Compound & Symmetry & Theory & Remark & Energy of mixing from SrF2 and SrCl2 in the Fm-3m structure [meV/atom] \\
\hline
strontium chlorofluoride (SrClF) & F$\bar{4}$3m, #216 & vdW-DF-C09 & doubtful: the cell and its end members may not have kept one structure & 200.7 \\